{"formula": "silver beryllium tin selenide (Ag2BeSnSe4)", "sg": "I-4, no. 82", "case": "missing tin atom (V_{Sn}), in the growth that favours it most", "xc": "r2SCAN+rVV10 with HSE06 band edges", "formation energy in the +2 charge state with the Fermi level at the valence band maximum [eV]": 1.60, "formation energy in the +1 charge state with the Fermi level at the valence band maximum [eV]": 1.82, "formation energy in the 0 charge state with the Fermi level at the valence band maximum [eV]": 2.28, "formation energy in the -1 charge state with the Fermi level at the valence band maximum [eV]": 3.36, "formation energy in the -3 charge state with the Fermi level at the valence band maximum [eV]": 5.93}
{"formula": "cesium protactinium uranium sulfide (Cs2PaUS6)", "sg": "Fm-3m, no. 225", "xc": "r2SCAN+rVV10", "size of the spin moment per uranium atom with spin-orbit interaction included [μ_B]": 1.08}